Calculated properties

We ran r2SCAN+rVV10 on MgInF3 (C2/m) and found that its calculated band gap is 2.46 eV.
We ran r2SCAN+rVV10 on InGa2As3 (Cc) and found that its bulk over shear modulus is 1.73, its longitudinal sound speed is 4.73 km/s, its transverse sound speed is 2.70 km/s, its mean sound speed is 3.00 km/s, its Debye temperature is 309 K and its minimum lattice thermal conductivity is 0.67 W/(m K).
When KNbO3/PbTiO3 on a (001) KNbO3 substrate is calculated with a dielectric-dependent hybrid + spin-orbit coupling (remark: this method failed a lab check: barrier for electrons), the electron barrier from the first layer into the second is 0.469 eV.
We ran the study of a defect (r2SCAN+rVV10, against HSE06's band edges) on a phosphorus dopant on a sulfur site in Ag2GeTeS2 (Imm2) and found that its defect's formation energy in mid-gap, under the growth that favours it is 0.91 eV.
We ran HSE06 on KLaFeAmO6 (F-43m) and found that its calculated band gap is 2.42 eV.
When Sr3Ag2Fe2O5S2 (I4/mmm) is calculated with r2SCAN, the elastic constant (C11) is 168 GPa, the elastic constant (C12) is 107 GPa, the elastic constant (C13) is 61.4 GPa, the elastic constant (C33) is 116 GPa, the elastic constant (C44) is 48.7 GPa and the elastic constant (C66) is 82.7 GPa.
We ran r2SCAN on the Sc4Pt3Zn (10-11) surface (R-3m) (Zn termination above Sc and, on the other side, Sc termination above Pt, Sc, Pt, Sc and Pt) and found that its mean surface energy is 1.50 J/m² and its mean tensile surface stress averaged over directions is 1.4 N/m.
When amorphous Al42Si36Hf22 oxynitride with 21% N is calculated with r2SCAN+rVV10 (remark: a learned potential made the glass), the density is 4.57 g/cm³.
When Na2Ti(OH)6 (R-3) is calculated with r2SCAN+rVV10, the volume is 8.8 Å³ per atom.
We ran r2SCAN on the (10-10) surface of FeNiP (P-62m) (ending in Fe over P) and found that its work function is 4.58 eV.
We ran r2SCAN+rVV10 with HSE06 band edges on BeSiN2(010) contacted by Au(111) (remark: this method failed a lab check: a barrier's change between two metals on one substrate) and found that its electron barrier is 3.80 eV and its hole barrier is 2.70 eV.
We ran r2SCAN on Y2RuIr (P4/mmm) (remark: metallic, and in good metals electrons carry most of the heat) and found that its bulk over shear modulus is 2.29, its longitudinal sound speed is 4.56 km/s, its transverse sound speed is 2.40 km/s, its mean sound speed is 2.68 km/s, its Debye temperature is 296 K and its minimum lattice thermal conductivity is 0.71 W/(m K).
We ran r2SCAN on Ti3Rh2Zn (P4/mmm) and found that its states at the Fermi level is 0.94 per eV per atom.
When KMg(NH)(NH2) (Pnma) is calculated with r2SCAN, the rms displacement along one axis at 298 K (K) is 0.169 Å, the rms displacement along one axis at 298 K (Mg) is 0.116 Å, the rms displacement along one axis at 298 K (N) is 0.140 Å and the rms displacement along one axis at 298 K (H) is 0.230 Å.
We ran r2SCAN+rVV10 on UH2Cl2 (R-3m) and found that its volume is 16.1 Å³ per atom.
We ran r2SCAN+rVV10 shifted to the HSE06 gap on CsNaZnCl4 (P21/m) and found that its refractive index at long wavelengths is 1.65, its electronic permittivity is 2.73, its refractive index at 589 nm is 1.67, its birefringence at long wavelengths is 0.019, its birefringence at 589 nm is 0.020 and its Abbe number is 47.
When TaNb14Rh (Cmmm) is calculated with r2SCAN, the electrons per atom (filled shells, Ta 5d) is 4.0, the band centre from the Fermi level (filled shells, Ta 5d) is -1.71 eV, the electrons per atom (filled shells, Nb 4d) is 4.2, the band centre from the Fermi level (filled shells, Nb 4d) is -1.73 eV, the electrons per atom (filled shells, Rh 4d) is 8.1 and the band centre from the Fermi level (filled shells, Rh 4d) is -3.13 eV.
When a lithium dopant on a beryllium site in MgBeS2 (I-42d) (at the allowed chemical potentials that minimize its formation energy) is calculated with r2SCAN with HSE06 band edges (remark: further charges may be stable), the formation energy with Fermi level at valence band top (charge +1) is 1.28 eV, the formation energy with Fermi level at valence band top (charge 0) is 1.21 eV and the formation energy with Fermi level at valence band top (charge -1) is 2.24 eV.
When CaZnMn(AsO4)2(OH)·H2O (P1) is calculated with HSE06, the sizes of the largest moments within atomic spheres (Mn) is 3.33 μB.
We ran r2SCAN on Sr2Ti7O16 (R-3) and found that its hole mass (in the ab plane) is 2.8 m_e and its hole mass (along c) is 5.2 m_e.
When RbMgBi (P4/nmm) ((110) in-plane biaxial strain of -2.25%) is calculated with LDA, the volume is 32.2 Å³ per atom.
We ran r2SCAN on Sc4ZrRh (C2/m) and found that its elastic constant (C11) is 122 GPa, its elastic constant (C12) is 53.5 GPa, its elastic constant (C13) is 40.7 GPa, its elastic constant (C22) is 147 GPa, its elastic constant (C23) is 51.3 GPa and its elastic constant (C33) is 123 GPa.
We ran HSE06 on ordered Hg0.4Zn0.6S (R3m) and found that its calculated band gap is 1.61 eV.
We ran r2SCAN shifted to the HSE06 gap on K4B10O15(OH)4 (C2/c) and found that its refractive index at 589 nm (at 35° from c) is 1.52, its refractive index at 589 nm (along b) is 1.53 and its refractive index at 589 nm (at 41° from a) is 1.56.